Simulation summary

With r2SCAN, we obtain for BaPbTi2O6 (I4mm) a unit cell volume (Z = 2) of 260.8 Å³ and a volume per atom of 13.04 Å³.